Simulation summary

PtZn4Zr5 (P4/mmm, tetragonal) by DFT-r2SCAN -> reflectivity (450 nm) 52 %, reflectivity (550 nm) 58 %, reflectivity (633 nm) 56 %, reflectivity (650 nm) 56 %
CaAg2Ge2 (I4/mmm) by DFT-r2SCAN -> reflectivity (450 nm) 45 %, reflectivity (550 nm) 40 %, reflectivity (633 nm) 37 %, reflectivity (650 nm) 37 %
La4P2Te (R-3m) by r²SCAN+rVV10 -> reflectivity (450 nm) 28 %, reflectivity (550 nm) 24 %, reflectivity (633 nm) 24 %, reflectivity (650 nm) 25 %
Co2Ga3 (P-3m1, trigonal) by DFT-r2SCAN -> reflectivity (450 nm) 39 %, reflectivity (550 nm) 38 %, reflectivity (633 nm) 41 %, reflectivity (650 nm) 43 %
Ca2CuAg3 (Fmmm) by DFT-r2SCAN -> reflectivity (450 nm) 62 %, reflectivity (550 nm) 71 %, reflectivity (633 nm) 70 %, reflectivity (650 nm) 68 %
La2Sn3Bi3 (Pmmm) by r²SCAN+rVV10 -> reflectivity (450 nm) 63 %, reflectivity (550 nm) 66 %, reflectivity (633 nm) 65 %, reflectivity (650 nm) 65 %
Rh3PdPt4 (I4/mmm) by DFT-r2SCAN -> reflectivity (450 nm) 73 %, reflectivity (550 nm) 76 %, reflectivity (633 nm) 77 %, reflectivity (650 nm) 78 %
hcp iridium (P63/mmc, hexagonal) by DFT-r2SCAN -> reflectivity (450 nm) 70 %, reflectivity (550 nm) 66 %, reflectivity (633 nm) 64 %, reflectivity (650 nm) 65 %